Computed values

NaFe₂HP₂O₈ (P1̄) was studied in HSE06, where its largest unsigned sphere-projected magnetic moment among iron sites equals 3.36 μ_B.
Within r²SCAN+SOC, Pb₂Sb₂S₅ (Pnma) is found to have a valence-band spin splitting of 0.00 meV, a spin-splitting parameter α of the valence band of 0.00 eV Å, a spin splitting ΔCB of 0.00 meV and a conduction band spin splitting parameter αc of 0.00 eV Å.
The (112̄0) facet of InAuZr (P6₃mc) (film 9.1 angstroms in thickness) was studied in TM, where its average DOS within approximately ±0.2 eV of the Fermi level equals 0.938 states/eV per atom.
Sr₄SiGeO₈ (F222) (shear strain of +2.25% between the [100] and [001] directions) was studied in PBEsol (remark: without LO-TO splitting), where its highest phonon wavenumber at q = 0 (without LO–TO splitting) equals 862 1/cm.
Within HSE06+D3(BJ), Au₃SF₂ (Immm) ([100] axis strained uniaxially by +2.4%) is found to have a computed energy band gap of 0.0 eV.
Within r²SCAN, PtBaO₃ (C2/m) is found to have an average QTAIM charge of Ba of 1.63 e, an average QTAIM charge of Pt of 1.48 e and an average QTAIM charge of O of -1.04 e.
UBeSr₂S₅ (Cmc2₁) was studied in HSE06, where its computed energy band gap equals 1.9 eV.
Within PBEsol, with the gap widened to HSE06's, B3 MgTe is found to have a high-frequency dielectric constant with the band gap corrected to the HSE06 value of 5.0 and a static dielectric constant with the band gap corrected to the HSE06 value of 7.1.
Pd₂RhMg₆ (P3̄m1) was studied in r²SCAN, where its formation energy per atom equals -0.4 eV per atom.
tin selenide (010) [Cmcm] grown on titanium nickel tin (100) [F4̄3m] was studied in r²SCAN+rVV10 with HSE06 band edges, where its Ev(SnSe) - Ev(TiNiSn) equals 0.21 eV and its Ec(SnSe) - Ec(TiNiSn) equals 0.10 eV.
Within r²SCAN, AuCuCaGeS₄ (C2) (remark: doubtful: it relaxed to a cell whose proportions differ from the given one's by over 8%) is found to have a formation energy per atom of -0.8 eV per atom.
PtAg₇ (C2/m) was studied in HISS, where its average DOS within approximately ±0.2 eV of the Fermi level equals 0.236 states/eV per atom.
CoTiSi (P4/nmm) was studied in LDA, where its lowest zone-center optical phonon frequency (negative if imaginary) equals 172.5 1/cm.
Within r²SCAN, YOF (P2₁/c) is found to have an rms vibrational amplitude of yttrium along a single axis at T = 298 K of 0.063 angstrom, an rms vibrational amplitude of oxygen along a single axis at T = 298 K of 0.074 angstrom and an rms vibrational amplitude of fluorine along a single axis at T = 298 K of 0.113 angstrom.
Within r²SCAN, CaCo6Ga6 (Immm) is found to have a V/N of 14 Å^3/atom.
Within r²SCAN, SiO₂ (I4̄2d) is found to have a largest thickness-shear coupling k² of 2.0 %, a largest thin-film piezoelectric coefficient e31,f of 0.21 C/m2 and a maximum thin-film energy harvesting figure of merit of 1.2 GPa.